According to MACE-MPA-0 (machine-learned potential), FeSi-type RuSi has a unit cell volume (8 atoms) of 105.3 Å³.

At the PBEsol level, Rb2KCu3P2 [R-3m, rhombohedral] shows a unit cell volume (hexagonal axes, Z = 3) of 584.3 Å³.

At the r²SCAN+rVV10 level, Lu3Sn2Ge3 [Cmcm, orthorhombic] shows a unit cell volume of 697.0 Å³ and a number of atoms in the cell of 32.

At the PBEsol level, La6As5Te [C2/m, monoclinic] shows a unit cell volume (24 atoms) of 700.1 Å³ and a volume per atom of 29.17 Å³.

At the PBEsol level, Li6Pd2H7 [Fm-3m, cubic] shows a unit cell volume of 489.0 Å³ and a number of atoms in the cell of 60.

At the PET-OMat-S (machine-learned potential) level, WMoRuCo5 [P1] shows a unit cell volume of 288.5 Å³ and a number of formula units Z of 3.

At the HSE06 level, Na2CoGaO4 [R-3m] shows a unit cell volume (hexagonal axes) of 233.5 Å³ and a number of formula units Z of 3.

According to r²SCAN+D3(BJ)-ATM, InBiO4 [Cmmm, orthorhombic] has a unit cell volume of 159.4 Å³, a number of formula units Z of 2 and a volume per atom of 13.28 Å³.

At the r2SCAN level, beta-NaAlO2 shows a unit cell volume of 195.8 Å³ and a number of atoms in the cell of 16.

According to HSE06, MgZn3Se3Te [R3m, rhombohedral] has a unit cell volume (hexagonal axes) of 610.9 Å³ and a number of atoms in the cell of 24.

According to PBEsol, AgSbOTe [P3m1, trigonal] has a unit cell volume of 253.2 Å³ and a number of formula units Z of 3.

According to HSE06, BaAuSiGe2 [I4mm, tetragonal] has a unit cell volume of 217.3 Å³, a number of formula units Z of 2 and a volume per atom of 21.73 Å³.

At the LDA level, SrSnS3 [Cmcm, orthorhombic] shows a unit cell volume of 443.1 Å³ and a number of atoms in the cell of 20.

According to optPBE-vdW, HfSn2 [I4/mcm, tetragonal] has a unit cell volume of 314.4 Å³ and a number of formula units Z of 4.

According to PET-OMAD-S (machine-learned potential), SrYAgS2Se [Cmcm] has a unit cell volume (24 atoms) of 560.1 Å³.

According to r²SCAN+U, ZnMnGeO4 [Pnma] has a unit cell volume of 329.0 Å³ and a number of formula units Z of 4.